{"formula": "rhombohedral chromium uranium sulfide (Cr6US8)", "sg": "R-3, no. 148", "xc": "r2SCAN", "distance to the convex hull [meV atom⁻¹]": 56, "atomization energy per atom [eV per atom]": 4.38, "density of states at the Fermi level [per eV per atom]": 0.21, "bare Sommerfeld coefficient [mJ/(mol K²)]": 7.7, "density ρ [g/cm^3]": 4.92, "SOC-corrected formation energy [eV per atom]": -1.032}
{"formula": "monoclinic intermetallic Sc2Pt3Cu4", "sg": "C2/m, no. 12", "xc": "r2SCAN", "distance to the convex hull [meV atom⁻¹]": 95, "atomization energy per atom [eV per atom]": 5.14, "density of states at the Fermi level [per eV per atom]": 0.43, "bare Sommerfeld coefficient [mJ/(mol K²)]": 9.09, "density ρ [g/cm^3]": 11.78, "SOC-corrected formation energy [eV per atom]": -0.604}